Computed values

With r2SCAN, we obtain for L12-ordered Cu$_3$Ag a formation energy of 0.09 eV/atom.
With r2SCAN+rVV10, we obtain for SnSr$_3$As$_4$ [Pnma] a mean Bader charge (Sr) of 1.43 e, a mean Bader charge (Sn) of 0.60 e and a mean Bader charge (As) of -1.23 e.
With PET-OMat-S (machine-learned potential), we obtain for neutral interstitial La in Ga$_4$CoRu$_3$La$_2$ [P$\bar{4}$m2] (30-atom host supercell, chemical potentials taken from the elemental phases) a formation energy of 3.03 eV.
Calculations on PdIrLa [Imma] with r2SCAN yield a calculated band gap with spin-orbit coupling of 0.00 eV.
With r2SCAN+rVV10, we obtain for PtS$_2$ [P6$_3$mc] a shear modulus of 30.4 GPa, a Young's modulus of 76.1 GPa, a Poisson ratio of 0.25, a density of 7.43 g/cm³, a hydrostatic bulk modulus of 32.0 GPa and a universal anisotropy index of 4.7. Experiment gives PtS2 (P-3m1) a density of 7.66 g/cm³ (298 K).
Calculations on CuLa$_2$O$_4$ [Cmce] (+3% uniaxial deformation along [010], cell otherwise fixed) with PBEsol yield a density of states within about 0.4 eV of the Fermi level of 0.143 states/eV per atom, an energy relative to the unstrained cell of 8.353 meV/atom and a uniaxial stress, positive in tension of 6.867 GPa.
Calculations on CaAu2Ga4 [Pnma] with r2SCAN yield a plasma frequency of 4.19 eV, a rms Fermi velocity of 6.24 ×10⁵ m/s, a resistivity times mean free path of 18.7 ×10⁻¹⁶ Ω m², a lowest plasma frequency of 2.89 eV, a highest plasma frequency of 5.50 eV and a resistivity times mean free path along best axis of 11.3 ×10⁻¹⁶ Ω m².
With r2SCAN with HSE06 band edges, we obtain for Sn at the Bi position in Ga$_5$Bi$_3$O$_{12}$ [Ia$\bar{3}$d] a zero phonon line (electron capture at charge 0) of 2.25 eV, a relaxation energy (electron capture at charge 0) of 1.15 eV, a mean phonon energy (electron capture at charge 0) of 50 meV, a lower bound on the Huang Rhys factor (electron capture at charge 0) of 23.1, a classical barrier to nonradiative capture (electron capture at charge 0) of 0.26 eV and an emission peak if radiative (electron capture at charge 0) of 1.10 eV.
Calculations on V$_2$TaHg$_2$S$_6$ [P$\bar{1}$] with r2SCAN+rVV10 yield a resistivity times mean free path along worst axis of 235 ×10⁻¹⁶ Ω m² and a spin polarisation of current of -35 %.
With r2SCAN, we obtain for SrAsF$_7$(001) [P$\bar{1}$] (outermost layer F, subsurface F, from the bulk band edges) a surface ionization energy of 9.65 eV.
Calculations on CaIr4B4 [P42/nmc] with r2SCAN yield a volume of 11.9 Å³/atom.
With r2SCAN+rVV10, we obtain for NpSc$_2$Cs$_3$S$_6$ [C2/m] a distance to the next valence band of its spin of 0.00 eV.